{"compound": "Ge₅SSe₂Te₂", "space_group": "#160", "system": "(0001) plane strained biaxially by +2%, remaining dimensions unchanged", "method": "PET-OMat-S (machine-learned potential)", "E_strained − E_unstrained [meV/atom]": 6.063, "average in-plane normal stress (+ tensile, − compressive) [GPa]": 1.854}
{"compound": "Y3Fe2Ge7", "space_group": "P2/m", "system": "neutral Fe vacancy, 24-atom cell", "method": "HISS", "density of states N(E) averaged over approximately E_F ± 0.4 eV [states/eV per atom]": 0.375}
{"compound": "CsMnAs", "space_group": "P4/nmm", "method": "r2SCAN+rVV10", "bulk modulus divided by modulus of rigidity": 1.27, "longitudinal sound velocity [km/s]": 3.13, "transverse sound velocity [km/s]": 1.94, "mean acoustic wave velocity [km/s]": 2.14, "Debye temperature [K]": 209, "minimum phonon thermal conductivity [W/(m·K)]": 0.42}
{"compound": "Co₂O₆Sr₃", "space_group": "#167", "system": "(112̄3) facet", "method": "r2SCAN", "electron work function [eV]": 4.3}
{"compound": "As₂HfPd", "space_group": "#129", "method": "r2SCAN", "reflectivity for light of wavelength 450 nm [%]": 52, "reflectivity for light of wavelength 550 nm [%]": 53, "reflectivity for light of wavelength 633 nm [%]": 62, "reflectivity for light of wavelength 650 nm [%]": 64}
{"compound": "In₄P₄SZn", "space_group": "#160", "method": "r2SCAN+rVV10", "K_0 [GPa]": 70}
{"compound": "MgV3(P2O7)2", "space_group": "P21/c", "method": "HSE06", "calculated energy band gap [eV]": 3.6}
{"compound": "Bi₁₂O₂₀Sn", "space_group": "#197", "system": "F on the O site, 8c site (0.39, 0.39, 0.39), most favorable growth conditions for this defect", "method": "r2SCAN with HSE06 band edges", "defect formation energy at the valence band maximum (q = +1) [eV]": -1.90, "defect formation energy at the valence band maximum (q = 0) [eV]": 1.49, "defect formation energy at the valence band maximum (q = -1) [eV]": 3.14}
{"compound": "CuSn₂", "space_group": "#140", "method": "r2SCAN", "electronic density of states N(E_F) with SO coupling [per eV per atom]": 0.38}
{"compound": "In₂O₇Ti₂", "space_group": "#12", "system": "N on the O site, Wyckoff 4i, at 0.43 0 0.73 in direct coordinates", "method": "r2SCAN with HSE06 band edges", "E_ZPL (electron capture, initial charge 0) [eV]": 2.77, "E_rel (e⁻ capture at q = 0) [eV]": 1.18, "mean phonon energy ħω for electron capture at q = 0 [meV]": 60, "Huang–Rhys factor (lower bound) for electron capture in the 0 charge state": 19.7, "classical barrier for electron capture by multiphonon emission at a center of charge 0 [eV]": 0.53, "E_em (radiative e⁻ capture, initial charge 0) [eV]": 1.59}
{"compound": "Pd2RhSn", "space_group": "I-4m2", "method": "r2SCAN", "electronic density of states N(E_F) with SO coupling [per eV per atom]": 0.40}
{"compound": "Cs₄Pd₂SeTe₃", "space_group": "#6", "method": "HSE06", "atomic volume [A^3/atom]": 37}
{"compound": "OZn", "system": "complex formed by Sn on the Zn site and Sn on the Zn site", "method": "PBE0", "remark": "Sn_Zn–Sn_Zn(+4) may not be converged", "binding energy of the complex (isolated defects minus complex) for Sn_Zn (q = +2) + Sn_Zn (q = +2) → (Sn_Zn-Sn_Zn) (q = +4) [eV]": -1.47}
{"compound": "Ge2ClF3", "space_group": "P213", "method": "G0W0 with the Bethe-Salpeter equation (from r2SCAN)", "lowest direct exciton energy (G0W0+BSE) [eV]": 5.45}
{"compound": "Rb3Y3HfS8", "space_group": "R-3m", "method": "r2SCAN+rVV10", "m_h* (ab plane) [mₑ]": 0.61, "effective hole mass along the crystallographic c axis [mₑ]": 11}
{"compound": "AsH₂LiO₄", "space_group": "#33", "system": "(100) facet, terminated by H (out of LiH₂), with O, O, As, 2 O, LiH₂, LiH (out of LiH₂) and O beneath, from the bulk band edges", "method": "r2SCAN", "surface ionisation energy [eV]": 7.9}
{"compound": "O₉P₂SrV₂", "space_group": "#62", "system": "temperature: 300 K", "method": "r2SCAN+U", "κ_lat [W/(m·K)]": 1.6, "isotopically pure κ_ph [W/(m·K)]": 1.6, "κ_L at 100 nm grain size [W/(m·K)]": 1.5, "lattice component of thermal diffusivity [mm²/s]": 0.72, "C_V [MJ/(m³ K)]": 2.22, "specific-heat-weighted anharmonic phonon linewidth in percent of frequency": 3.8}
{"compound": "NASICON-type O₂₄P₆SrTi₄", "method": "r2SCAN", "√⟨u_c²⟩ of O at 298 K [Å]": 0.104, "√⟨u_⊥c²⟩ of O at 298 K [Å]": 0.103}
{"compound": "Cu₂In₄LuY", "space_group": "#38", "method": "r2SCAN", "density of states N(E) averaged over approximately E_F ± 0.2 eV [states/eV per atom]": 0.379}
{"compound": "BrCs₂H", "space_group": "#160", "method": "HSE06", "calculated smallest direct band-gap energy E_g,dir [eV]": 4.02, "calculated band gap with SOC [eV]": 3.96}
{"compound": "Mg3Ta2O8", "space_group": "C2/c", "system": "at 300 K", "method": "r2SCAN", "median mean free path (MFP) of heat-conducting phonons [nm]": 52, "κ-weighted median phonon speed [km/s]": 2.6, "median lifetime of heat-carrying phonons [ps]": 19}
{"compound": "La2ZnGe2", "space_group": "C2/m", "method": "r2SCAN", "μ_0M_s [T]": 0.046, "spin polarization ratio at the Fermi level [%]": -23}
{"compound": "CaGe₂PtRu", "space_group": "#119", "method": "r2SCAN", "Ge-site V_zz [×10²¹ V/m²]": -5.86, "η_Q(Ge)": 0.42, "absolute value of the nuclear quadrupole coupling constant of germanium [MHz]": 27.8, "highest nuclear quadrupole resonance frequency of germanium [MHz]": 4.56}
{"compound": "HfIrGe", "space_group": "P-62m", "method": "r2SCAN", "d_NN(Ir–Ge) [Å]": 2.58, "d_NN(Hf–Ir) [Å]": 2.75}
{"compound": "Ac2MnN4", "space_group": "P21/m", "method": "r2SCAN", "atomic volume [A^3/atom]": 17}
{"compound": "Fr₂HgSe₂", "space_group": "#55", "method": "r2SCAN+rVV10", "mercury 5d occupation number per atom": 9.9, "barycentre of the filled part of the Hg 5d band referenced to the valence band edge E_v [eV]": -6.59, "selenium 4p occupation number per atom": 5.1, "barycentre of the filled part of the Se 4p band referenced to the valence band edge E_v [eV]": -0.97}
{"compound": "Pd3Te4", "space_group": "C2/m", "system": "(20-1) surface", "method": "r2SCAN+rVV10", "surface energy per unit area [J m-2]": 0.4}
{"compound": "Lu2Pd2Sn", "space_group": "P4/mbm", "system": "(210) surface", "method": "r2SCAN", "surface energy per unit area [J m-2]": 1.3}
{"compound": "Zr2(PO4)2(SO4)", "space_group": "Pc", "method": "r2SCAN", "E_form [eV atom⁻¹]": -2.7}
{"compound": "BaGe(AsO4)2", "space_group": "C2/m", "system": "at 300 K", "method": "r2SCAN", "50% quantile of the κ_L-weighted phonon frequency distribution [cm⁻¹]": 68, "90% quantile of the κ_L-weighted phonon frequency distribution [cm⁻¹]": 322}
{"compound": "CoGaCrO4", "space_group": "P4122", "method": "r2SCAN+U", "conduction-band effective mass parallel to the ab plane [mₑ]": 1.2, "electron m* (∥ c) [mₑ]": 6.0}
{"compound": "NiPt₂V", "space_group": "#139", "method": "r2SCAN", "vanadium 3d occupation number per atom": 3.8, "barycentre of the filled part of the V 3d band referenced to the Fermi energy [eV]": -2.38, "nickel 3d occupation number per atom": 8.8, "barycentre of the filled part of the Ni 3d band referenced to the Fermi energy [eV]": -1.64, "platinum 5d occupation number per atom": 8.9, "barycentre of the filled part of the Pt 5d band referenced to the Fermi energy [eV]": -4.18}